r²SCAN gives Ba₃Ge₆O₉N₄ in P3 (absolute temperature 300 K) a cubic forces at classical thermal displacements percent of harmonic of 15, a four phonon percent of heat carrying phonons scattering of 10 and a tunnelling percent of conductivity of 21.

r²SCAN predicts that Sr3UZr2N6 in C2/m (at 600 K) has a cubic forces at classical thermal displacements percent of harmonic of 17, a four phonon percent of heat carrying phonons scattering of 11 and a tunnelling percent of conductivity of 15.

r²SCAN+U predicts that BiFe₂ScO₆ in R3 (absolute temperature 300 K) has a cubic forces at classical thermal displacements percent of harmonic of 16, a four phonon percent of heat carrying phonons scattering of 8 and a tunnelling percent of conductivity of 13.

r²SCAN gives Be₂Ge₂AsP₃ in C2 (absolute temperature 300 K) a cubic forces at classical thermal displacements percent of harmonic of 15, a four phonon percent of heat carrying phonons scattering of 5 and a tunnelling percent of conductivity of 0.00.

r²SCAN gives KGaPH in P3m1 (absolute temperature 300 K) a cubic forces at classical thermal displacements percent of harmonic of 21, a four phonon percent of heat carrying phonons scattering of 12 and a tunnelling percent of conductivity of 2.

r²SCAN+rVV10 gives Cd₃TeS₂ in Fdd2 (absolute temperature 300 K) a cubic forces at classical thermal displacements percent of harmonic of 23, a four phonon percent of heat carrying phonons scattering of 22 and a tunnelling percent of conductivity of 7.

r²SCAN+U predicts that Y₂NiMnO₆ in P2₁/c (absolute temperature 600 K) has a cubic forces at classical thermal displacements percent of harmonic of 20, a four phonon percent of heat carrying phonons scattering of 10 and a tunnelling percent of conductivity of 17.

r²SCAN gives TbCl₂F in C2/c (absolute temperature 600 K) a cubic forces at classical thermal displacements percent of harmonic of 25, a four phonon percent of heat carrying phonons scattering of 15 and a tunnelling percent of conductivity of 23.

r²SCAN gives CaGa₂As₂ in P6₃/mmc (absolute temperature 300 K) a cubic forces at classical thermal displacements percent of harmonic of 18, a four phonon percent of heat carrying phonons scattering of 7 and a tunnelling percent of conductivity of 2.

r²SCAN+rVV10 predicts that ordered Sr₀.₈Ca₀.₂S in I4/mmm (absolute temperature 300 K) has a cubic forces at classical thermal displacements percent of harmonic of 17, a four phonon percent of heat carrying phonons scattering of 8 and a tunnelling percent of conductivity of 3.

r²SCAN predicts that GdScO₃ in R-3 (absolute temperature 300 K) has a cubic forces at classical thermal displacements percent of harmonic of 14, a four phonon percent of heat carrying phonons scattering of 4 and a tunnelling percent of conductivity of 5.

r²SCAN gives scheelite-type YAsO₄ (absolute temperature 600 K) a cubic forces at classical thermal displacements percent of harmonic of 19, a four phonon percent of heat carrying phonons scattering of 6 and a tunnelling percent of conductivity of 9.

r²SCAN gives pabstite (BaSnSi₃O₉) (absolute temperature 600 K) a cubic forces at classical thermal displacements percent of harmonic of 19, a four phonon percent of heat carrying phonons scattering of 15 and a tunnelling percent of conductivity of 30.

r²SCAN gives behoite (Be(OH)₂) (absolute temperature 300 K) a cubic forces at classical thermal displacements percent of harmonic of 17.

r²SCAN gives rhombohedral CaUO₄ (absolute temperature 300 K) a cubic forces at classical thermal displacements percent of harmonic of 13, a four phonon percent of heat carrying phonons scattering of 4 and a tunnelling percent of conductivity of 3.

r²SCAN gives Ba₃LaRuIrO₉ in P6₃mc (absolute temperature 300 K) a cubic forces at classical thermal displacements percent of harmonic of 17, a four phonon percent of heat carrying phonons scattering of 13 and a tunnelling percent of conductivity of 35.